Calculated properties

r²SCAN+U gives barium lanthanum nickel oxide (BaLa2NiO5) [Immm, #71] an energy separation to the next valence band of the same spin of 0.11 eV. r²SCAN+U+rVV10 gives Cs2PbCoBr6 [C2/m] an energy separation to the next valence band of the same spin of 0.08 eV. r²SCAN+rVV10 gives K4As3 [Cmcm] an energy separation to the next valence band of the same spin of 0.04 eV. DFT (r2SCAN) gives thulium ruthenium fluoride (TmRuF7) [P2_1/m, #11] an energy separation to the next valence band of the same spin of 0.70 eV. r²SCAN+U gives chromium titanium oxide (Cr2TiO4) [I4_1/amd, #141] an energy separation to the next valence band of the same spin of 0.21 eV. r²SCAN+rVV10 gives C12H40As2Mn3N8S8 [P-1, #2] an energy separation to the next valence band of the same spin of 0.12 eV. r²SCAN+U gives calcium magnesium manganese oxide (CaMg6MnO8) [P4/mmm, #123] an energy separation to the next valence band of the same spin of 0.17 eV. r²SCAN+U gives calcium magnesium titanium oxide (CaMg30TiO32) [P4/mmm, #123] an energy separation to the next valence band of the same spin of 0.00 eV. r²SCAN+rVV10 gives calcium indium plutonium chloride (CaInPuCl6) [P-31c, #163] an energy separation to the next valence band of the same spin of 0.00 eV and a splitting between the highest spin-up and highest spin-down valence states of 0.72 eV. DFT (r2SCAN) gives Cu2PdF6 [C2/c] an energy separation to the next valence band of the same spin of 0.01 eV. r²SCAN+U gives TlMn(SO4)2 [P-1, #2] an energy separation to the next valence band of the same spin of 0.14 eV. r²SCAN+rVV10 predicts that Cs2IrCl4F2 [C2/m, #12] has an energy separation to the next valence band of the same spin of 0.20 eV. DFT (r2SCAN) gives rubidium neptunium vanadium oxide (RbNpVO6) [C2, #5] an energy separation to the next valence band of the same spin of 1.14 eV and a splitting between the highest spin-up and highest spin-down valence states of 0.88 eV. r²SCAN+U+rVV10 predicts that manganese indium bromide (MnInBr3) [Pnma, #62] has an energy separation to the next valence band of the same spin of 0.00 eV. r²SCAN+U predicts that MgMnTeO6 [P-31c] has an energy separation to the next valence band of the same spin of 0.05 eV. DFT (r2SCAN) gives Cs3OsO5 [Cmcm] an energy separation to the next valence band of the same spin of 1.59 eV.